Simulation summary

AgCsSiTe3 [C2/m] | r2SCAN+rVV10 | net moment: 0.00 μB per formula unit